Calculated properties

Within PBEsol, Y3Sc3FeSb2 (space group Amm2) is found to have a unit cell volume (18 atoms) of 422.2 Å³.
BaSrPd (space group P3m1) was studied in r2SCAN+rVV10, where its unit cell volume (3 atoms) equals 125.8 Å³.